Computed values

[HSE] FrNiCoF6 (Imma): sizes of the largest moments within atomic spheres (Co) = 3.20 μB, sizes of the largest moments within atomic spheres (Ni) = 1.74 μB, sizes of the largest moments within atomic spheres (F) = 0.14 μB